Calculated properties

Calculations on orthorhombic BaLaNO [Pca2₁] (T = 300 K) with DFT (r2SCAN) yield a lattice thermal conductivity κL in the a direction of 4.8 W m-1 K-1, a κ_lat (b axis) of 3.5 W m-1 K-1 and a lattice thermal conductivity along the c axis of 8.6 W m-1 K-1. With DFT (LDA), we obtain for hexagonal cobalt molybdenum nitride CoMoN₂ [P6₃mc] an atomic volume of 9.5 Å³/atom. Calculations on rhombohedral TiS₂ (titanium(IV) sulfide) [R3̄m] with hybrid DFT (HSE06) yield an electronic contribution to the dielectric constant of 11.2, a n of 3.35, an optical birefringence of 1.520, a normal-incidence reflectance below the band gap of 0.292 and an electronic contribution to the polarizability of 11.0 Å³ per formula unit. In experiments on TiS2 (P-3m1), the electronic permittivity is 13.7 (in the basal plane, infrared reflectivity) and the refractive index is 3.79 (at 589 nm, only one index listed). Calculations on P63mc ZnO(11-20) on P-4m2 AlGaAs2(112) [zincblende (110)] with r2SCAN+rVV10 with HSE06 band edges yield a valence band step from AlGaAs₂ to ZnO of -1.41 eV and a conduction band step from AlGaAs₂ to ZnO of -0.64 eV. With DFT (r2SCAN), we obtain for tetragonal MgHfZr intermetallic [I4mm] a wavelength of the reflectance dip of 460 nm and a reflectivity at the bottom of the spectral dip of 54 %. Calculations on tetragonal lanthanum zinc silicide LaZn₂Si₂ [P4/nmm] with DFT (r2SCAN) yield a C11 of 123 GPa, a C12 of 58.1 GPa, a C13 of 64.6 GPa, a C33 of 149 GPa, a C44 of 53.6 GPa and a C66 of 40.8 GPa. Calculations on cubic TiTaMoIr intermetallic [F4̄3m] with DFT (r2SCAN) yield a Fermi-level DOS including spin-orbit effects of 0.23 per eV per atom. Calculations on Zr3GeO8 [P-43m] with PET-OMat-S+D3(BJ) (machine-learned potential) yield a G_Hill of 93.59 GPa, a Hill-averaged Young's modulus of 246.3 GPa, an elastic stiffness constant C11 of 371.2 GPa, an elastic stiffness constant C12 of 149.0 GPa, an elastic stiffness constant C44 of 83.45 GPa and a polycrystalline Poisson's ratio ν (Hill average) of 0.316. With r2SCAN + SOC, we obtain for p-type transport in orthorhombic strontium gallium phosphide Sr₃GaP₃ [Cmce] (remark: The undoped crystal's own electrons and holes change the coefficient by 10 μV/K or more up to 10¹⁸ per cm³ at 900 K, and the second set's often at heavier doping and lower temperature too. Those values hang on the gap, and on giving electrons and holes the same relaxation time. r2SCAN usually makes a gap too narrow. HSE06 gives these bands a gap of 1.37 eV) an absolute Seebeck coefficient S(T = 300 K) at doping level N = 1e+18 cm⁻³ of 487 μV/K, an absolute Seebeck coefficient S(T = 300 K) at doping level N = 1e+19 cm⁻³ of 295 μV/K, an absolute Seebeck coefficient S(T = 300 K) at doping level N = 1e+20 cm⁻³ of 143 μV/K and an absolute Seebeck coefficient S(T = 300 K) at doping level N = 1e+21 cm⁻³ of 62 μV/K. Calculations on N on Te's site in BaYAgTe3 [Cmcm] (site 4c at 0 0.08 0.25) with hybrid DFT (HSE06) yield a (0/-1) defect level above the top of the valence band of 0.02 eV and a (0/-1) defect level below the bottom of the conduction band of 1.34 eV. With MACE-MPA-0 (machine-learned potential), we obtain for hexagonal BaCaHP [P6₃mc] an atomic volume of 26.6 Å³/atom. Calculations on Y2Ag3BiS6 [C2/m] with DFT (r2SCAN) yield a C46 of 13.2 GPa. With r2SCAN shifted to the HSE06 gap, we obtain for bytízite (Cu₃SbSe₃) a zero-frequency electronic refractive index of 3.30, an electronic contribution to the dielectric constant of 10.9, a refractive index at a wavelength of 589 nm of 4.29, a zero-frequency electronic birefringence Δn(0) of 0.245, a 589 nm birefringence of 0.625 and a direct-transition absorption onset at α = 1 × 10⁴ cm⁻¹ of 1.79 eV. Calculations on Fe7Pt [Pmmm] with vdW-DF-C09 (remark: doubtful: it includes the strain energy of another functional's geometry) yield a ΔHf of 0.01 eV/atom. Calculations on trigonal scandium aluminum oxide Sc₉Al₃O₂ [P3̄m1] with DFT-PBEsol yield a DOS near EF (about ±0.4 eV) of 0.842 states/eV per atom. Calculations on tetragonal OTeZr [P4/nmm] with hybrid DFT (HSE06) yield a low-frequency dielectric constant of 16.6. With HSE06+D3, we obtain for YW7S16 [R3m] an atomic volume of 17.5 Å³/atom. Calculations on tetragonal Nb₅Ir₄Pd intermetallic [P4/mmm] with optB88-vdW yield a DOS near EF (about ±0.2 eV) of 0.828 states/eV per atom. With DFT (r2SCAN), we obtain for triclinic rhodium vanadium sulfide RhV₃S₆ [P1̄] a magnetic moment of 0.00 μB/atom. With DFT (r2SCAN), we obtain for Rb2PbCr2O8 [R-3m] a G of 17.9 GPa, an elastic modulus of 47.3 GPa, a Poisson's ratio σ of 0.32, a density ρ of 4.85 g/cm3, a bulk modulus B of 43.1 GPa and a universal anisotropy index A^U of 0.16. With DFT (r2SCAN), we obtain for tetragonal AsGe₅La₈ [I4̄] a magnetic moment of 0.00 μB/atom. Calculations on monoclinic yttrium copper tin selenide YCuSnSe₃ [P2₁/m] with DFT (r2SCAN) yield a splitting of the top two valence bands of 0.10 eV. With DFT (r2SCAN), we obtain for orthorhombic rubidium lithium terbium sulfide RbLiTb₂S₄ [Cmcm] an atomic volume of 24.1 Å³/atom. With DFT (r2SCAN), we obtain for tetragonal GeN₄SiZn₂ [I4̄] (T = 600 K) a heat-carrier mean free path (median) of 150 nm, a median group velocity of heat-carrying phonons of 4.5 km s⁻¹ and a τ_median of heat-conducting phonons of 33 ps. With DFT-PBEsol, we obtain for rhombohedral strontium gold nitride Sr₂AuN [R3̄m] a softest optical mode frequency at q = 0 (negative if unstable) of 62.24 cm⁻¹. Calculations on tetragonal Sr₂Pd₄Sn₃Bi intermetallic [P4̄m2] with DFT (r2SCAN) yield a spectral width of the hyperbolic regime of 0.00 eV and an average imaginary part of the interband relative permittivity (800–2500 nm) of 37. Calculations on tetragonal Ba₂SrIn intermetallic [P4/mmm] with DFT (r2SCAN) yield a ΔHf of -0.29 eV/atom. With r2SCAN + SOC, we obtain for orthorhombic AsBa₂GaTe₅ [Pnma] a SOC-corrected r2SCAN band gap of 1.10 eV. With DFT (r2SCAN), we obtain for sillimanite (Al2SiO5) [Pnma] a density ρ of 3.24 g/cm3, a decomposition energy ΔEd (compound minus competing phases) of -1 meV per atom and a cohesive energy per atom of 6.46 eV/atom. Experiment gives Al2SiO5 (Pnma) a density of 3.23 g/cm³ (sillimanite, specific gravity). With r2SCAN+rVV10, we obtain for CdO (100) [Fm3̄m] on a Li₂PdO₂ (001) [Immm] substrate a W_sep of 1.04 J/m^2, a minimum distance across the interface d_min of 1.93 Å and a potential step due to the interface dipole of 0.43 eV. Calculations on full-Heusler Fe₂MnSi with DFT-PBEsol yield a current-weighted carrier mean free path ℓ (300 K) of 1.6 nm and a magnitude of the current spin polarization of 0.0 %. Calculations on Ca2Cu2AsP [P-6m2] with DFT (r2SCAN) yield a G of 52.6 GPa, an elastic modulus of 128 GPa, a Poisson's ratio σ of 0.22, a density ρ of 4.54 g/cm3, a bulk modulus B of 71.6 GPa and a universal anisotropy index A^U of 0.48.